Computed values

| Crystal | Symmetry | Functional | Result |
|---|---|---|---|
| BaMg3Ga | P2_1/m, #11 | r²SCAN | Ba 5d contribution to N(EF) in states per eV per Ba atom 0.98; Ga 4s contribution to N(EF) in states per eV per Ga atom 0.029; Ga 4p contribution to N(EF) in states per eV per Ga atom 0.71 |
| Hf4MnIn | C2/c | r²SCAN | Hf 5d contribution to N(EF) in states per eV per Hf atom 0.88; Mn 3d contribution to N(EF) in states per eV per Mn atom 0.53; In 5s contribution to N(EF) in states per eV per In atom 0.024; In 5p contribution to N(EF) in states per eV per In atom 0.39 |
| Sc13Os3Br16 | Pnnm, #58 | r2SCAN+rVV10 | Sc 3d contribution to N(EF) in states per eV per Sc atom 0.59; Os 5d contribution to N(EF) in states per eV per Os atom 0.044; Br 4p contribution to N(EF) in states per eV per Br atom 0.046 |
| Y2Zn3 | Fdd2, #43 | r²SCAN | Y 4d contribution to N(EF) in states per eV per Y atom 1.46; Zn 3d contribution to N(EF) in states per eV per Zn atom 0.014 |
| NiSi2P3 | Imm2, #44 | r²SCAN | Ni 3d contribution to N(EF) in states per eV per Ni atom 0.57; Si 3p contribution to N(EF) in states per eV per Si atom 0.040; P 3p contribution to N(EF) in states per eV per P atom 0.14 |
| La3Pd2Pt7 | R-3m, #166 | r²SCAN | La 5d contribution to N(EF) in states per eV per La atom 0.57; La 4f contribution to N(EF) in states per eV per La atom 0.067; Pd 4d contribution to N(EF) in states per eV per Pd atom 0.35; Pt 5d contribution to N(EF) in states per eV per Pt atom 0.55 |
| La3RhAg | Cmcm, #63 | r²SCAN | La 5d contribution to N(EF) in states per eV per La atom 1.33; La 4f contribution to N(EF) in states per eV per La atom 0.12; Rh 4d contribution to N(EF) in states per eV per Rh atom 0.22; Ag 4d contribution to N(EF) in states per eV per Ag atom 0.076 |
| rock-salt NpTe | - | r2SCAN+rVV10 | Np 6d contribution to N(EF) in states per eV per Np atom 0.74; Np 5f contribution to N(EF) in states per eV per Np atom 0.70; Te 5s contribution to N(EF) in states per eV per Te atom 0.004; Te 5p contribution to N(EF) in states per eV per Te atom 0.072 |
| La2PdPt4Al3 | P-4m2, #115 | r²SCAN | La 5d contribution to N(EF) in states per eV per La atom 0.51; La 4f contribution to N(EF) in states per eV per La atom 0.072; Pd 4d contribution to N(EF) in states per eV per Pd atom 0.20; Pt 5d contribution to N(EF) in states per eV per Pt atom 0.18; Al 3p contribution to N(EF) in states per eV per Al atom 0.37 |
| eta-W4Ni2C | - | r²SCAN | W 5d contribution to N(EF) in states per eV per W atom 0.58; Ni 3d contribution to N(EF) in states per eV per Ni atom 0.46; C 2p contribution to N(EF) in states per eV per C atom 0.11 |
| Re5Co2P12 | Pnnm, #58 | r²SCAN | Re 5d contribution to N(EF) in states per eV per Re atom 0.38; Co 3d contribution to N(EF) in states per eV per Co atom 0.47; P 3p contribution to N(EF) in states per eV per P atom 0.12 |
| La3Co2Sn3 | C2/m, #12 | r²SCAN | La 5d contribution to N(EF) in states per eV per La atom 0.48; La 4f contribution to N(EF) in states per eV per La atom 0.065; Co 3d contribution to N(EF) in states per eV per Co atom 0.56; Sn 5s contribution to N(EF) in states per eV per Sn atom 0.024; Sn 5p contribution to N(EF) in states per eV per Sn atom 0.24 |
| Sr2FeReO6 | C2/m, #12 | r2SCAN+U | Sr 4d contribution to N(EF) in states per eV per Sr atom 0.036; Fe 3d contribution to N(EF) in states per eV per Fe atom 0.11; Re 5d contribution to N(EF) in states per eV per Re atom 1.13; O 2p contribution to N(EF) in states per eV per O atom 0.13 |
| CoIr | P4/mmm, #123 | r²SCAN | Co 3d contribution to N(EF) in states per eV per Co atom 1.07; Ir 5d contribution to N(EF) in states per eV per Ir atom 0.74 |
| MnPd5S | P4/mmm, #123 | r²SCAN | Mn 3d contribution to N(EF) in states per eV per Mn atom 0.080; Pd 4d contribution to N(EF) in states per eV per Pd atom 0.33; S 3p contribution to N(EF) in states per eV per S atom 0.54 |
| NbS2 | R-3m, #166 | r2SCAN+rVV10 | Nb 4d contribution to N(EF) in states per eV per Nb atom 1.32; S 3p contribution to N(EF) in states per eV per S atom 0.24 |